When the (1-11) surface of TaSb7F40 (P-1) is calculated with r²SCAN+rVV10, the surface energy is 0.14 J/m².